{"compound": "orthorhombic Sb2O3", "space_group": "Pccn, No. 56", "system": "H interstitial defect (H_i)", "method": "r²SCAN with HSE06 band edges", "charge-state transition level (+/-) referenced to the VBM [eV]": 2.23, "charge-state transition level (+/-) under the CBM [eV]": 0.97}
{"compound": "amorphous Fe71Ta17B12 alloy", "method": "r2SCAN", "remark": "a learned potential made the glass", "harmonic specific heat at 500 K [kJ/(kg K)]": 0.336, "harmonic specific heat at 600 K [kJ/(kg K)]": 0.341}
{"compound": "SrHfGeO5", "space_group": "C2/c, No. 15", "method": "PBE0", "high-frequency dielectric constant": 3.32, "lowest zone-center optical phonon frequency [cm-1]": 56, "highest optical phonon frequency for q → 0 including the nonanalytic term [cm-1]": 875}
{"compound": "FeCo2", "space_group": "P-3m1", "method": "r2SCAN", "magnetic polarization J [T]": 2.30, "spin polarization at the Fermi level [%]": -68}
{"compound": "chalcopyrite CuGaSe2", "space_group": "I-42d, No. 122", "system": "(101)-oriented surface, terminated by Se over Ga, Se and Ga, from the bulk band edges", "method": "r2SCAN", "valence band maximum below the vacuum level [eV]": 5.1}
{"compound": "Sr2ZnMoO6", "space_group": "P21/c", "method": "r2SCAN", "second-order elastic constant C46 [GPa]": -1.4}
{"compound": "beta-MnNi", "system": "Ba at infinite dilution", "method": "r2SCAN", "remark": "it replaces Mn", "E_sol at the solubility limit [eV]": 4.51, "volume change ΔV [Å³ per solute atom]": 18.7}
{"compound": "Pd4S", "space_group": "P-421c, No. 114", "method": "LDA", "mean density of states in a window of roughly ±0.2 eV centred on EF [states/eV per atom]": 0.532}
{"compound": "Y2Rh2Sn3", "space_group": "C2/m, No. 12", "system": "Sn-119 Moessbauer spectrometry", "method": "r2SCAN", "mean IS (vs. CaSnO3 or SnO2) [mm/s]": 1.70}
{"compound": "V6CrSn", "space_group": "Pm-3, No. 200", "method": "r2SCAN", "nearest-neighbour V–V distance [Å]": 2.28, "first-neighbor distance r(V–Cr) [Å]": 2.67, "first-neighbor distance r(V–Sn) [Å]": 2.73}
{"compound": "cubic MgO(100)/cubic TiNiSn(100)", "method": "r²SCAN+rVV10 with HSE06 band edges", "hole barrier from MgO into TiNiSn [eV]": -2.76, "electron barrier from TiNiSn into MgO [eV]": 3.33}
{"compound": "NbPd6Cu5", "space_group": "Cmmm", "method": "r2SCAN", "real relative permittivity (n² − k²) at 633 nm": -4.2, "Im(ε) at 633 nm": 35}
{"compound": "BaPbHf2Ge3O12", "space_group": "P212121, No. 19", "method": "r2SCAN", "calculated E_gap [eV]": 4.9}
{"compound": "VNi7Sb2As2", "space_group": "I4/mmm, No. 139", "method": "r2SCAN", "plasma frequency ωp [eV]": 3.97, "root-mean-square Fermi velocity [×10⁵ m/s]": 4.02, "figure of merit ρ0λ [×10⁻¹⁶ Ω m²]": 14.8, "ωp,min [eV]": 1.36, "maximum plasma frequency [eV]": 4.76, "best-axis ρλ [×10⁻¹⁶ Ω m²]": 10.5}
{"compound": "Ti10C9", "space_group": "C2/c, No. 15", "method": "r2SCAN", "modulus of rigidity [GPa]": 183, "modulus of elasticity [GPa]": 436, "Poisson's coefficient ν": 0.19, "density [g/cm³]": 4.80, "B [GPa]": 235, "elastic anisotropy index Aᵁ": 0.01}
{"compound": "Zr2Zn2Sn", "space_group": "P-31m, No. 162", "method": "r2SCAN", "E_form [eV/atom]": -0.4}
{"compound": "RbVOBr4", "space_group": "C2, No. 5", "method": "r2SCAN", "remark": "doubtful", "CBM effective mass [m₀]": 3.32}
{"compound": "MgHg2ZnS4", "space_group": "I-42m, No. 121", "method": "PBEsol0+SOC", "frequency of the lowest Γ-point optical mode (negative values denote imaginary frequencies) [cm-1]": 38.38}
{"compound": "a-Ti0.8Be0.2O1.1N0.47/GaN interface", "method": "dielectric-dependent PBE0", "remark": "a learned potential made the glass", "calculated electronic band gap of the insulating layer [eV]": 3.238}
{"compound": "La4BiSb2As", "space_group": "P2/m", "method": "r²SCAN+rVV10", "volume-normalized absorption cross section of a small nanosphere in water (400–700 nm) [μm²/μm³]": 11, "volume-normalized absorption cross section of a small nanosphere in water (700–1350 nm) [μm²/μm³]": 4.9}
{"compound": "Sr3InO", "space_group": "Pm-3m", "method": "SevenNet-l3i5 (machine-learned potential)", "E_form [eV/atom]": -1.3}
{"compound": "LaYMgAg", "space_group": "F-43m", "method": "r2SCAN", "lanthanum 5d density of states at the Fermi energy per eV per lanthanum atom": 1.76, "lanthanum 4f density of states at the Fermi energy per eV per lanthanum atom": 0.12, "yttrium 4d density of states at the Fermi energy per eV per yttrium atom": 1.39, "silver 4d density of states at the Fermi energy per eV per silver atom": 0.14}
{"compound": "Ti2Bi", "space_group": "I4/mmm, No. 139", "method": "r2SCAN", "a-axis CTE at 300 K [ppm/°C]": 1.9, "b-axis CTE at 300 K [ppm/°C]": 1.9, "lattice thermal expansion coefficient (1/c)(dc/dT) at 300 K [ppm/°C]": 19.3}
{"compound": "InAlO3", "space_group": "P63/mmc, No. 194", "system": "vacant O site (VO), Wyckoff position 4f (1/3, 2/3, 0.09)", "method": "r²SCAN with HSE06 band edges", "remark": "further charges may be stable", "charge-state transition level (2+/+) referenced to the VBM [eV]": 2.43, "charge-state transition level (2+/+) under the CBM [eV]": 1.62, "charge-state transition level (+/0) referenced to the VBM [eV]": 2.77, "donor ionization energy (+/0) [eV]": 1.29}
{"compound": "InHOSe", "space_group": "P21/m", "method": "CAM-B3LYP", "calculated E_gap [eV]": 4.4}
{"compound": "YMg7Cu5", "space_group": "Imm2", "method": "r2SCAN", "average QTAIM charge of Y [e]": 1.42, "average QTAIM charge of Mg [e]": 1.28, "average QTAIM charge of Cu [e]": -2.07}
{"compound": "C14 WFe2", "system": "Cu at infinite dilution", "method": "r2SCAN", "remark": "it replaces Fe; with a chemical potential of 0.0 eV for the replaced atom", "ΔH_sol (elemental solute reference) [eV]": 0.43}
{"compound": "rutile TiO2", "space_group": "P42/mnm, No. 136", "system": "Na interstitial defect (Na_i)", "method": "HSE06", "remark": "further charges may be stable", "zero-phonon transition energy for hole capture by the q = 0 defect [eV]": 3.11, "Franck-Condon shift dFC for capture of a hole by a center of charge 0 [eV]": 0.78, "average vibrational quantum for hole capture by a center of charge 0 [meV]": 84, "lower bound on the electron–phonon coupling strength (Huang–Rhys S) for hole capture at defect charge 0": 9.3, "classical activation energy for non-radiative capture of a hole by the defect with charge 0 [eV]": 1.73, "PL band maximum ħω_max for radiative capture of a VBM hole in charge state 0 [eV]": 2.32}
{"compound": "Zr(AsO4)F", "space_group": "C2/m, No. 12", "system": "(010)-oriented surface, terminated by O over ZrAsO2F", "method": "r2SCAN", "vertical relaxation of surface oxygen (negative towards the centre of the slab) [Å]": -0.05}
{"compound": "Ca2LaSbO6", "space_group": "P21/c, No. 14", "system": "(001)-oriented surface, terminated by O over O and LaSb, from the bulk band edges", "method": "HSE06", "valence band maximum below the vacuum level [eV]": 6.2}
{"compound": "La3YO6", "space_group": "R-3", "method": "HSE06", "calculated E_gap [eV]": 5.4}
{"compound": "CaGdCuSe2S", "space_group": "Cmcm", "method": "r²SCAN shifted to the HSE06 gap", "calculated onset energy in excess of the band gap Eg [eV]": 0.62, "E_onset (direct absorption, α = 10/μm) [eV]": 3.16, "direct absorption coefficient at 589 nm [per μm]": 0.00, "theoretical maximum power conversion efficiency of a 0.5 μm thick solar cell from direct absorption [%]": 10.4}